Task: estimate the r²SCAN+rVV10 result for silver dinitrate [P2₁/c, #14].
Answer: shear modulus 10.9 GPa, Young's modulus 29.1 GPa, Poisson ratio 0.34, density 3.54 g/cm³, hydrostatic bulk modulus 27.4 GPa and universal anisotropy index 3.6

Q: What does r2SCAN give for Na3Rh(NO2)6 [R-3m]?
A: The shear modulus is 17.9 GPa, the Young's modulus is 46.3 GPa, the Poisson ratio is 0.29, the density is 2.77 g/cm³, the hydrostatic bulk modulus is 37.1 GPa and the universal anisotropy index is 0.77.

Task: estimate the r2SCAN result for AgInAl₄Te₈ [C2, #5].
Answer: shear modulus 17 GPa and Young's modulus 44 GPa

Q: What does r2SCAN give for CeIrAlH₂ [P6₃/mmc, #194]?
A: The shear modulus is 39.8 GPa, the Young's modulus is 105 GPa, the Poisson ratio is 0.32, the density is 8.60 g/cm³, the hydrostatic bulk modulus is 89.9 GPa and the universal anisotropy index is 1.2.

Q: What does r2SCAN give for CeRh₂B₂C [I4/mmm, #139]?
A: The shear modulus is 63.4 GPa, the Young's modulus is 173 GPa, the Poisson ratio is 0.36, the density is 8.39 g/cm³, the hydrostatic bulk modulus is 206 GPa and the universal anisotropy index is 1.6.

Task: estimate the r2SCAN result for Mn₃NiP₂ [P6̄2m, #189].
Answer: shear modulus 73 GPa and Young's modulus 176 GPa

Q: What does r2SCAN give for YFeSi₂ [P2₁/m, #11]?
A: The shear modulus is 76 GPa and the Young's modulus is 182 GPa.

Task: estimate the r2SCAN result for YPd5S [P4/mmm].
Answer: shear modulus 39.0 GPa, Young's modulus 107 GPa, Poisson ratio 0.37, density 9.36 g/cm³, hydrostatic bulk modulus 139 GPa and universal anisotropy index 0.75

Q: What does r2SCAN give for Pd₄AgZn₃ [Pmmm, #47]?
A: The shear modulus is 46.6 GPa, the Young's modulus is 127 GPa, the Poisson ratio is 0.36, the density is 10.4 g/cm³, the hydrostatic bulk modulus is 153 GPa and the universal anisotropy index is 3.1.

Q: What does r2SCAN give for YAuS₂ [R3̄m, #166]?
A: The shear modulus is 10 GPa and the Young's modulus is 29 GPa.

Task: estimate the r2SCAN result for Zr4CuP [P4/mcc].
Answer: shear modulus 50.4 GPa, Young's modulus 133 GPa, Poisson ratio 0.32, density 6.75 g/cm³, hydrostatic bulk modulus 127 GPa and universal anisotropy index 0.38

Task: estimate the r²SCAN+rVV10 result for ZrBr4 [P2/c].
Answer: shear modulus 8 GPa and Young's modulus 19 GPa

Q: What does r²SCAN+rVV10 give for aluminum orthophosphate [P4̄n2, #118]?
A: The shear modulus is 20 GPa and the Young's modulus is 46 GPa.
In the lab, AlPO4 (berlinite, P3121) shows a shear modulus of 33 GPa (single crystal, 298 K, isotropic average).

Task: estimate the r²SCAN+rVV10 result for CoBi₃ [P2₁/c, #14].
Answer: shear modulus 10.1 GPa, Young's modulus 27.4 GPa, Poisson ratio 0.35, density 10.8 g/cm³, hydrostatic bulk modulus 25.0 GPa and universal anisotropy index 6.3

Q: What does r²SCAN+rVV10 give for AlAs₇ [P2₁3, #198]?
A: The shear modulus is 9 GPa and the Young's modulus is 23 GPa.

Task: estimate the r²SCAN+U result for cobalt pyroborate [P1̄, #2].
Answer: shear modulus 49.9 GPa, Young's modulus 134 GPa, Poisson ratio 0.34, density 4.16 g/cm³, hydrostatic bulk modulus 131 GPa and universal anisotropy index 1.5

Q: What does r2SCAN give for BaIrAsF [P4/nmm, #129]?
A: The shear modulus is 47.5 GPa, the Young's modulus is 121 GPa, the Poisson ratio is 0.27, the density is 8.64 g/cm³, the hydrostatic bulk modulus is 84.6 GPa and the universal anisotropy index is 0.27.

Task: estimate the r2SCAN result for ScPt₅Ga [P4/mmm, #123].
Answer: shear modulus 82.0 GPa, Young's modulus 216 GPa, Poisson ratio 0.32, density 16 g/cm³, hydrostatic bulk modulus 198 GPa and universal anisotropy index 0.37

Task: estimate the r2SCAN result for A-site-ordered perovskite SrCu₃Ru₄O₁₂.
Answer: shear modulus 101 GPa and Young's modulus 266 GPa

Task: estimate the r²SCAN+rVV10 result for BaCa₂P₂ [P3̄m1, #164].
Answer: shear modulus 24.9 GPa, Young's modulus 62.6 GPa, Poisson ratio 0.26, density 3.04 g/cm³, hydrostatic bulk modulus 43.0 GPa and universal anisotropy index 0.43

Task: estimate the r2SCAN result for AgMg₅O₆ [C2/m, #12].
Answer: shear modulus 100 GPa, Young's modulus 247 GPa, Poisson ratio 0.24, density 4.53 g/cm³, hydrostatic bulk modulus 155 GPa and universal anisotropy index 0.21

Q: What does r2SCAN give for ScZr₂N₃ [I4/mmm, #139]?
A: The shear modulus is 176 GPa and the Young's modulus is 427 GPa.

Task: estimate the r²SCAN+U result for SrMg₆Al₆Ti₂O₂₀ [R3̄, #148].
Answer: shear modulus 99 GPa and Young's modulus 249 GPa

Task: estimate the r2SCAN result for Rh5GaAl4 [P4/mmm].
Answer: shear modulus 109 GPa, Young's modulus 280 GPa, Poisson ratio 0.28, density 8.67 g/cm³, hydrostatic bulk modulus 216 GPa and universal anisotropy index 0.03